Crystal, Space group, Functional, Remark, Result
InGa3P2Sb2, Cmm2, MACE-MPA-0 (machine-learned potential), -, unit cell volume 424.6 Å³; number of formula units Z 2
ScGaO₃, "R-3, no. 148", MACE-MPA-0 (machine-learned potential), -, "unit cell volume (hexagonal axes, 60 atoms) 659.2 Å³; volume per atom 10.99 Å³"
MnTiVTe₄, "Cm, no. 8", DFT-PBEsol, not the ground state, unit cell volume 310.6 Å³; number of atoms in the cell 14
Cs₂InBiI₆, "R3, no. 146", MACE-MPA-0 (machine-learned potential), doubtful, unit cell volume (hexagonal axes) 1561 Å³; number of atoms in the cell 30
barium zincate, "Cmcm, no. 63", DFT-HSE06, -, unit cell volume (Z = 4) 248.2 Å³
Na3Er2IrS6, C2/m, DFT-r2SCAN, -, unit cell volume (Z = 2) 492.5 Å³
rock-salt BaSe, Fm-3m, rev-vdW-DF2, -, unit cell volume (Z = 4) 296.6 Å³
YTeF, "P4/nmm, no. 129", DFT-HSE06, -, unit cell volume (6 atoms) 150.9 Å³
Ba₇Nb₂O₁₂, "P2/c, no. 13", DFT-r2SCAN, -, unit cell volume 759.8 Å³; number of formula units Z 2
Zn4VPN6, Cm, DFT-r2SCAN, -, unit cell volume 263.0 Å³; number of formula units Z 2
In₃Al₆B₂C, "C2/m, no. 12", DFT-PBEsol, -, unit cell volume 412.9 Å³; number of formula units Z 2; volume per atom 17.20 Å³
USi3, Pm-3m, DFT-HSE06, -, unit cell volume 64.92 Å³; number of formula units Z 1